With r2SCAN, we obtain for GaAlSb2 (P-4m2) a dimensionless Fröhlich hole–LO-phonon coupling strength of 0.088 and an electron Fröhlich coupling constant of 0.055. With r2SCAN, we obtain for Sn3GeO8 (Immm) a dimensionless Fröhlich hole–LO-phonon coupling strength of 2.6 and an electron Fröhlich coupling constant of 1.0.